optB88-vdW predicts that Sn2GeSi [#25] has a conventional cell volume of 117.1 Å³, a number of formula units Z of 1 and a volume per atom of 29.27 Å³.

PET-MAD-S 1.6 (machine-learned potential) predicts that LaTiPt2Ga [#119] has a conventional cell volume of 199.2 Å³ and a number of formula units Z of 2.

LDA predicts that SiC [P63/mmc] has a conventional cell volume of 56.46 Å³ and a number of formula units Z of 2.

PBEsol predicts that Ta5Pt [#65] has a conventional cell volume of 205.2 Å³ and a number of formula units Z of 2.

r²SCAN gives V2MoFe [#225] a conventional cell volume of 205.7 Å³ and a number of atoms in the cell of 16.

HSE06 gives TiAuZnSn [#47] a conventional cell volume of 69.91 Å³ and a number of formula units Z of 1.

LDA gives ZrTiSe2Te2 [#6] a conventional cell volume of 146.9 Å³, a number of formula units Z of 1 and a volume per atom of 24.48 Å³.

PBEsol+D3(BJ) predicts that Rb4Si2GeCS2 [#8] has a conventional cell volume (20 atoms) of 511.6 Å³.

r²SCAN predicts that Pb3Te4 [#12] has a conventional cell volume (14 atoms) of 511.6 Å³.

PET-OMAD-S (machine-learned potential) gives Mo3Ag [Pm-3m] a conventional cell volume of 61.46 Å³ and a number of formula units Z of 1.

PBEsol predicts that TaZrAl4 [#216] has a conventional cell volume (24 atoms) of 392.8 Å³.

HSEsol predicts that barium boride [#221] has a conventional cell volume (Z = 1) of 76.09 Å³.